{"compound": "GaSeI", "space_group": "C2/m, no. 12", "method": "rVV10", "theoretical smallest direct gap [eV]": 0.806}
{"compound": "Na3CoO2", "space_group": "P4_2/mnm, no. 136", "method": "GW (G0W0 from r2SCAN)", "theoretical widest gap near the Fermi level [eV]": 1.370, "theoretical gap between filled and empty levels [eV]": 1.370}
{"compound": "Nb2Cr3Mn", "space_group": "P6_3/mmc, no. 194", "method": "r2SCAN", "states at the Fermi level [per eV per atom]": 0.79}
{"compound": "Ba4N2Se", "space_group": "Cmcm, no. 63", "method": "PET-OMat-S (machine-learned potential)", "formation energy [eV per atom]": -0.84}
{"compound": "Ra2YBiO6", "space_group": "Fm-3m, no. 225", "method": "r2SCAN", "energy above hull [meV/atom]": 0.0, "cohesive energy [eV/atom]": 5.25, "density [g/cm³]": 8.58, "formation energy with spin-orbit coupling [eV/atom]": -2.568}
{"compound": "LiAg5Br6", "space_group": "P3m1", "method": "r2SCAN+rVV10 shifted to the HSE06 gap", "refractive index at long wavelengths": 1.99, "electronic permittivity": 3.96, "refractive index at 589 nm": 2.08, "birefringence at long wavelengths": 0.049, "birefringence at 589 nm": 0.063, "onset of direct absorption at 1 per μm [eV]": 2.74}
{"compound": "MgZn2BeO4", "space_group": "I-42m, no. 121", "method": "a fit to the RPA's screening (on r2SCAN's bands)", "inverse range of the screening [Å⁻¹]": 1.43}
{"compound": "MgSiPSb", "space_group": "I212121", "system": "on the lattice of MgSiPAs", "method": "BEEF-vdW", "lowest optical phonon at the zone centre (negative if imaginary) [cm⁻¹]": 39.30}
{"compound": "V2O3 (vanadium sesquioxide)", "space_group": "P-1, no. 2", "method": "r2SCAN+U", "largest spin moment within a sphere [μB]": 1.51, "observed": "V2O3 (phase not stated): ordered moment 1.2 μB (for V, antiferromagnetic phase)"}
{"compound": "Zr10NiSnSb4", "space_group": "I422", "system": "121Sb Mössbauer spectrum", "method": "r2SCAN", "isomer shift against InSb (Sb) [mm/s]": 2.23, "quadrupole coupling (Sb) [mm/s]": -5.17, "field gradient Vzz (Sb) [×10²¹ V/m²]": 11.8, "field gradient's asymmetry (Sb)": 0.91}
{"compound": "fergusonite LuNbO4", "space_group": "C2/c", "system": "(110) surface, ending in LuO over O", "method": "r2SCAN", "outer atoms move out from slab middle (Lu) [Å]": -0.33, "outer atoms move out from slab middle (O) [Å]": 0.15}
{"compound": "TaRhPtZn", "space_group": "I-4m2", "method": "HSE06", "lowest optical phonon at the zone centre (negative if imaginary) [cm⁻¹]": 131.6}
{"compound": "Sr3AlHO4", "space_group": "I4/mcm, no. 140", "system": "temperature: 300 K", "method": "r2SCAN", "frequency below which heat is carried (50%) [cm-1]": 78, "frequency below which heat is carried (90%) [cm-1]": 393}
{"compound": "AgH4C2N3S2", "space_group": "P2_1/c, no. 14", "method": "vdW-DF3-opt1", "remark": "doubtful: it includes the strain energy of another functional's geometry", "formation energy [eV per atom]": -0.15}
{"compound": "Y3RuO7", "space_group": "Amm2, no. 38", "method": "r2SCAN", "highest phonon frequency [cm-1]": 816, "mean phonon frequency [cm-1]": 337, "Debye temperature of the mean phonon frequency [K]": 646, "widest phonon gap [cm-1]": 0, "zero point energy [meV/atom]": 62.6, "isochoric specific heat at 298 K [J/(g K)]": 0.449}
{"compound": "Na3CeAc2S6", "space_group": "C2/m", "method": "r2SCAN+rVV10 shifted to the HSE06 gap", "refractive index at 589 nm (perpendicular to the ab plane)": 2.02, "refractive index at 589 nm (along b)": 2.11, "refractive index at 589 nm (along a)": 2.12}
{"compound": "hexagonal potassium antimonide (0001)/cubic indium phosphide (110) stack", "method": "r2SCAN+rVV10", "work of separation [J/m²]": 0.395, "shortest distance across [Å]": 2.91, "interface dipole [eV]": -2.08}
{"compound": "RaCaSn", "space_group": "Pnma, no. 62", "method": "r2SCAN", "electrons per atom (filled shells, Sn 5s)": 1.7, "band centre from the valence band top (filled shells, Sn 5s) [eV]": -6.22, "electrons per atom (filled shells, Sn 5p)": 4.5, "band centre from the valence band top (filled shells, Sn 5p) [eV]": -0.80}
{"compound": "Al3TiN4", "space_group": "Pm-3m, no. 221", "method": "r2SCAN", "site moments (Ti) [μB]": 0.14}
{"compound": "KIr2Sb2", "space_group": "I4/mmm", "method": "Ziman's formula (on r2SCAN's electron-phonon coupling, with PBEsol's spin-orbit correction)", "rise of the phonon-limited resistivity with temperature at 300 K in r2SCAN, with any correction for spin-orbit coupling [% per K]": 0.344}
{"compound": "cubic ceria(111)/orthorhombic dysprosium chloride (021) stack", "method": "r2SCAN+rVV10 with HSE06 band edges", "remark": "4f levels left out", "valence offset (film less substrate) [eV]": 0.04, "conduction offset (film less substrate) [eV]": -1.26}
{"compound": "Rb3NbPo2Se2", "space_group": "Fmm2, no. 42", "method": "r2SCAN shifted to the HSE06 gap + spin-orbit coupling", "refractive index at long wavelengths": 2.36, "electronic permittivity": 5.57, "refractive index at 589 nm": 2.74, "birefringence at long wavelengths": 0.193, "birefringence at 589 nm": 0.273, "onset of direct absorption at 1 per μm [eV]": 1.53}
{"compound": "Zn2SeTe", "space_group": "R3m, no. 160", "method": "PET-MAD-S 1.6 (machine-learned potential)", "lowest optical phonon at the zone centre (negative if imaginary) [cm⁻¹]": 40.29}
{"compound": "Ag6Zn2Al", "space_group": "C2/c", "method": "r2SCAN", "resistivity times mean free path along worst axis [×10⁻¹⁶ Ω m²]": 12.8}